Simulation summary

Formula, Symmetry, System, Theory, BEEF-vdW ensemble spread of the H* binding energy [eV], BEEF-vdW ensemble spread of the S* binding energy [eV], BEEF-vdW ensemble standard deviation of E_ads(H) − E_ads(S) [eV]
Ni13Ta3Ti2Te2, "P-4m2, tetragonal", (001) surface, the study of adsorption in BEEF-vdW (on RPBE's structures), 0.09, 0.16, 0.18